First-principles data

* tetragonal Cs3O8Ta (I-42m), electron carriers: r2SCAN + spin-orbit coupling highest power factor over relaxation time (300 K) 9.8 ×10¹⁰ W/(m K² s), highest power factor over relaxation time (600 K) 20 ×10¹⁰ W/(m K² s), highest power factor over relaxation time (900 K) 24 ×10¹⁰ W/(m K² s)
* trigonal Br3CsK2 (P-3m1): r2SCAN+rVV10 theoretical least direct gap 4.89 eV
* monoclinic AlN3Sr3 (P21/c), (10-1) face, terminated by 2 Sr, with SrAl beneath, from the bulk band edges: DFT (r2SCAN) surface ionization energy 1.85 eV
* monoclinic O5PtSe2 (C2/c), at T = 600 K: r2SCAN+rVV10 frequency below which heat is carried (50%) 38 cm-1, frequency below which heat is carried (90%) 179 cm-1
* orthorhombic LaO7YZr2 (Imma), electron carriers: r2SCAN + spin-orbit coupling Seebeck coefficient at 900 K (doping 1e+18 per cm³) -621 μV/K, Seebeck coefficient at 900 K (doping 1e+19 per cm³) -423 μV/K, Seebeck coefficient at 900 K (doping 1e+20 per cm³) -232 μV/K, Seebeck coefficient at 900 K (doping 1e+21 per cm³) -71 μV/K
* Sc2NiPtC (P4/mmm): DFT (r2SCAN) bulk modulus 151 GPa
* hexagonal Ag4PdSr (P-6m2): HISS+SOC theoretical band gap 0.00 eV
* Al5CuS8 thiospinel: DFT (r2SCAN) theoretical least direct gap 1.83 eV
* tetragonal AlCu2InTe4 (I-4), Sn on the In site (Sn_In), Δμ at the growth limit of lowest defect ΔH_f: r2SCAN+rVV10 with HSE06 band edges formation energy with Fermi level in mid gap 0.74 eV
* orthorhombic BaCm2O4 (Pnma): DFT (r2SCAN) mean Bader basin volume (Ba) 23.0 Å³, mean Bader basin volume (Cm) 17.6 Å³, mean Bader basin volume (O) 14.9 Å³
* monoclinic Al2O15Ti7 (C2/m): DFT (r2SCAN) nearest neighbours (Al–O) 1.74 Å, nearest neighbours (Ti–O) 1.84 Å
* Sn2O3 (R-3), at 300 K: r2SCAN+rVV10 median free path (heat carriers) 190 nm, median speed (heat carriers) 2.9 km/s, median lifetime (heat carriers) 62 ps
* film of hexagonal niobium nitride (10-10) on cubic cadmium selenide (110): r2SCAN+rVV10 (remark: this method failed a lab check: work of separation) work of separation 0.47 J/m²
* orthorhombic CsLi4P2Rb (Pmm2): DFT (r2SCAN) volume 24.3 Å³ per atom
* orthorhombic Al6Rh5Ru (Immm): DFT (r2SCAN) (remark: metallic, and in good metals electrons carry most of the heat) bulk over shear modulus 1.70, longitudinal sound speed 6.89 km/s, transverse sound speed 3.96 km/s, mean sound speed 4.40 km/s, Debye temperature 554 K, minimum lattice thermal conductivity 1.5 W/(m K)
* hexagonal Hf2N4TiZr (P-6m2): DFT (r2SCAN) volume 11.2 Å³ per atom
* CaMgF4 (P4/nbm): DFT (r2SCAN) formation energy -3.98 eV per atom
* triclinic Ca2Ge2O10TiZr (P-1): DFT (r2SCAN) hole mass (at 9° from the normal to the ab plane) 1.6 m_e, hole mass (at 14° from [110]) 3.5 m_e, hole mass (at 10° from [1−10]) 7.0 m_e
* orthorhombic Ag2PdZn3 (Cmmm): DFT (r2SCAN) resistivity times mean free path along worst axis 8.52 ×10⁻¹⁶ Ω m²
* CaAl2Si2-type As2BaCd2, As-site vacancy (V_As): r2SCAN+rVV10 with HSE06 band edges (remark: further charges may be stable) transition level above valence band (+1/0) 0.98 eV, transition level below conduction band (+1/0) 0.01 eV
* trigonal Gd2I2Pb (P-3m1): r2SCAN+rVV10 formation energy -1.22 eV per atom
* orthorhombic Ge4Pb3Si (Amm2): optB88-vdW volume 30.9 Å³ per atom
* Na4Li2O (P-3m1): DFT (r2SCAN) bulk modulus 15 GPa
* InGaWO6 (P-31c): PET-OMat-S+D3(BJ) (machine-learned potential) bulk modulus 162 GPa